Computed values

orthorhombic Nb2Cs5S4Cl9 (Immm), Cl monovacancy (V_Cl), 8l site at (0, 0.25, 0.13), under the defect's most favorable growth conditions by r²SCAN+rVV10 with HSE06 band edges => formation energy with the Fermi level at midgap 1.46 eV
cubic ZnMg3S4 (P-43m), S monovacancy (V_S), optimal growth conditions for forming the defect by r²SCAN with HSE06 band edges => formation energy with the Fermi level at midgap 2.34 eV
monoclinic Ca6Sb2AsP (P21/c), C replacing As (C_As), optimal growth conditions for forming the defect by r²SCAN+rVV10 with HSE06 band edges => formation energy with the Fermi level at midgap 2.56 eV
monoclinic SnMg4Se6 (Cc), Al replacing Sn (Al_Sn), optimal growth conditions for forming the defect by r²SCAN+rVV10 with HSE06 band edges => formation energy with the Fermi level at midgap -0.11 eV
sillenite Bi12GeO20, Bi interstitial (Bi_i), optimal growth conditions for forming the defect by r²SCAN with HSE06 band edges (remark: further charges may be stable) => formation energy with the Fermi level at midgap 2.19 eV
NASICON-type RbZr2P3O12, O interstitial (O_i), optimal growth conditions for forming the defect by r²SCAN with HSE06 band edges => formation energy with the Fermi level at midgap 2.73 eV
monoclinic MgSr2TeO6 (C2/m), Mg monovacancy (V_Mg), optimal growth conditions for forming the defect by r²SCAN with HSE06 band edges => formation energy with the Fermi level at midgap 1.26 eV
BeSnAsP (I212121), Cr on Sn's site, in the growth that favours it most by r²SCAN with HSE06 band edges (remark: further charges may be stable) => formation energy with the Fermi level at midgap 1.37 eV
orthorhombic HgCu2SiS4 (Pmn21), N replacing S (N_S), 2a site (0, 0.36, 0.09), most favorable growth conditions for the defect by r²SCAN with HSE06 band edges (remark: further charges may be stable) => formation energy with the Fermi level at midgap 2.50 eV
chekhovichite (Bi2Te4O11), N replacing O (N_O), 4e site at (0.37, 0.52, 0.04), most favorable growth conditions for the defect by r²SCAN with HSE06 band edges => formation energy with the Fermi level at midgap 2.88 eV
Cd3(AsO4)2 (P21/c), N on O's site, site 4e at 0.08 0.57 0.67, in the growth that favours it most by r²SCAN with HSE06 band edges (remark: further charges may be stable) => formation energy with the Fermi level at midgap 3.61 eV
trigonal ScAgP2S6 (P-31c), O replacing S (O_S), optimal growth conditions for forming the defect by r²SCAN+rVV10 with HSE06 band edges (remark: further charges may be stable) => formation energy with the Fermi level at midgap 0.62 eV